First-principles data

NiPdAuZn3 (I4/mmm) | r2SCAN+rVV10 | volume of the conventional unit cell 324.2 Å³ | number of formula units Z 4
Sr3P2As4Cl4 (P3m1) | optB88-vdW | volume of the conventional unit cell 340.9 Å³ | number of atoms in the cell 13
ZnZrSn5O13 (C2/m) | HSE | volume of the conventional unit cell (80 atoms) 984.0 Å³ | volume per atom 12.30 Å³
SbAl2PAs2 (Imm2) | GGA-PBE | volume of the conventional unit cell 311.3 Å³ | number of atoms in the cell 12 | volume per atom 25.94 Å³
B13P2 (R-3m) | GGA-PBEsol | volume of the conventional unit cell (hexagonal axes, 45 atoms) 399.1 Å³
Cs2Na3LiAsP (Pm) | HSE | volume of the conventional unit cell (8 atoms) 251.1 Å³
Cr3Sn (P6_3/mmc) | GGA-PBEsol | volume of the conventional unit cell (8 atoms) 110.3 Å³
BaBiO2I (Cmcm) | GGA-PBEsol | volume of the conventional unit cell 489.5 Å³ | number of atoms in the cell 20 | volume per atom 24.47 Å³
RhPtZnGa (Pmmm) | GGA-PBEsol | volume of the conventional unit cell 54.92 Å³ | number of atoms in the cell 4
Tc4Os3Al (P4/mmm) | r²SCAN | volume of the conventional unit cell 113.1 Å³ | number of atoms in the cell 8
Sc4FeZn3 (P4/mmm) | GGA-PBEsol | volume of the conventional unit cell 136.7 Å³ | number of atoms in the cell 8
BaZrIrAl (F-43m) | GGA-PBEsol | volume of the conventional unit cell 319.9 Å³ | number of atoms in the cell 16
chalcopyrite CuGaS2 | PET-OMat-S (machine-learned potential) | volume of the conventional unit cell 305.7 Å³ | number of atoms in the cell 16 | volume per atom 19.11 Å³
Li2Ga2Se3S (C2) | r²SCAN | volume of the conventional unit cell 358.9 Å³ | number of formula units Z 2
rutile RhO2 | GGA-PBE | volume of the conventional unit cell 64.48 Å³ | number of atoms in the cell 6
TaWO4 (P-421m) | GGA-PBEsol | volume of the conventional unit cell (12 atoms) 136.9 Å³
CaTiF6 (R-3) | r²SCAN | volume of the conventional unit cell (hexagonal axes, Z = 3) 400.8 Å³
W2C (P-31m) | MACE-MPA-0 (machine-learned potential) | volume of the conventional unit cell (9 atoms) 114.7 Å³
TeSe2 (C2) | rVV10 | volume of the conventional unit cell (Z = 2) 175.4 Å³
MgAl2B6 (P6/mmm) | GGA-PBEsol | volume of the conventional unit cell 78.10 Å³ | number of formula units Z 1
Dy2Mn17C3 (R-3m) | GGA-PBE | volume of the conventional unit cell (hexagonal axes) 792.0 Å³ | number of atoms in the cell 66
As4Se3O4 (Amm2) | HSE03 | volume of the conventional unit cell (22 atoms) 370.1 Å³ | volume per atom 16.82 Å³
Ti47ReIn16 (Cm) | r²SCAN | volume of the conventional unit cell 2333 Å³ | number of formula units Z 2
LaFeC2 (Cc) | PET-OMat-S (machine-learned potential) | volume of the conventional unit cell (16 atoms) 218.4 Å³